First-principles data

Q: What does DFT (r2SCAN) give for HfTa3Si2 in Fmm2?
A: The enthalpy of formation is -0.64 eV/atom.

Task: estimate the AM05 result for CaGa$_3$Al in I4mm (under an applied pressure of 2 GPa).
Answer: D(E) averaged from about 0.2 eV below to about 0.2 eV above E$_F$ 0.183 states/eV per atom

Q: What does DFT (r2SCAN) give for Ba$_5$Re$_3$O$_{15}$Cl in P6$_3$cm?
A: The enthalpy of formation is -2.59 eV/atom.

Task: estimate the hybrid DFT (HSE06) result for the (10-14) surface of RbGdS2 in R-3m (ending in S over RbGd, from the bulk band edges).
Answer: surface ionization energy 5.21 eV

Q: What does DFT (r2SCAN) give for FeAl6 in Cmcm?
A: The bare conduction-electron plasma energy E$_p$ is 3.26 eV, the unscreened plasma energy (minimum over polarisation directions) is 1.89 eV, the ħω of the lowest plasmon is 17.56 eV, the solar energy absorption of an opaque layer is 37 %, the luminous transmittance of a 10 nm thick film is 10 % and the width of the hyperbolic region is 0.00 eV.

Q: What does DFT (r2SCAN) give for SrAu2P4 in Fddd (at 600 K)?
A: The phonon thermal conductivity (κ$_{ph}$) is 1.3 W/mK, the κ$_L$ (isotopically pure) is 1.3 W/mK, the lattice thermal conductivity of a polycrystal with 100 nm grains is 1.2 W/mK, the lattice heat diffusivity is 0.70 mm²/s, the volumetric heat capacity at constant volume is 1.80 MJ/(m³ K) and the heat-capacity-weighted phonon–phonon linewidth in per cent of frequency is 3.8.

Q: What does DFT (r2SCAN) give for AgAu$_4$ in C2/m?
A: The reflectance at 450 nm is 42 %, the reflectance at 550 nm is 66 %, the reflectance at 633 nm is 93 % and the reflectance at 650 nm is 93 %.

Q: What does DFT (r2SCAN) give for Nb2Ga3Al3 in P-4m2?
A: The bare conduction-electron plasma energy E$_p$ is 1.63 eV, the unscreened plasma energy (minimum over polarisation directions) is 1.14 eV, the ħω of the lowest plasmon is 17.09 eV, the solar energy absorption of an opaque layer is 49 %, the luminous transmittance of a 10 nm thick film is 19 % and the width of the hyperbolic region is 0.00 eV.

Q: What does DFT (r2SCAN) give for Mg2PSe in Cmmm?
A: The c-axis hole effective mass is 0.46 m_0, the m*$_h$,a is 0.96 m_0 and the effective mass of holes in the b direction is 7.0 m_0.

Q: What does r2SCAN and HSE06 give for BaGdZn3GaO7 in P63mc (remark: has imaginary modes)?
A: The high-frequency dielectric constant is 3.57, the index of refraction (n) is 1.89, the birefringence is 0.002, the reflectivity below the band gap is 0.095, the α$_{el}$ is 20.1 Å³ per formula unit and the highest polar LO phonon frequency is 684 1/cm.

Q: What does DFT (PBEsol) give for WIr$_5$Al$_4$ in P4/mmm?
A: The lowest zone-centre optic mode frequency (negative when imaginary) is 59.91 1/cm, the phonon-limited basal-plane resistivity at 300 K is 10.20 μΩ cm, the c-axis resistivity due to electron-phonon scattering at 300 K is 11.01 μΩ cm, the e-ph coupling constant is 0.475 and the electronic mean free path at T = 300 K is 26.48 nm.

Q: What does DFT (r2SCAN) give for TaMoPt$_2$ in I4/mmm?
A: The D(E$_F$) with spin-orbit interaction is 0.67 per eV per atom.

Q: What does r2SCAN+U+rVV10 give for Cs$_2$WI$_6$ in Fm$\bar{3}$m?
A: The enthalpy of formation is -0.94 eV/atom.

Q: What does DFT (r2SCAN) give for Sc$_2$SbAsO$_6$ in R3m?
A: The lowest zone-centre optic mode frequency (negative when imaginary) is 75.98 1/cm.

Q: What does r2SCAN+rVV10 with HSE06 band edges give for a Si-for-Al substitution in CuZn$_2$AlTe$_4$ in I$\bar{4}$2m (at the allowed chemical potentials that minimize its formation energy)?
A: The formation energy E$_f$ of the defect with charge +1 for a Fermi level at the top of the valence band is -0.09 eV, the formation energy E$_f$ of the defect with charge 0 for a Fermi level at the top of the valence band is 1.26 eV, the formation energy E$_f$ of the defect with charge -1 for a Fermi level at the top of the valence band is 2.75 eV, the formation energy E$_f$ of the defect with charge -2 for a Fermi level at the top of the valence band is 5.23 eV and the formation energy E$_f$ of the defect with charge -3 for a Fermi level at the top of the valence band is 7.67 eV.

Task: estimate the r2SCAN+U result for AcMnO$_4$ in I4$_1$/amd.
Answer: cell volume per atom 16.0 Å³/atom